DFT results

Task: estimate the r2SCAN meta-GGA result for Ir-193 Moessbauer spectrometry of intermetallic La6CoIrSn2 (C2/m, #12).
Answer: Ir IS vs. Ir metal 3.84 mm/s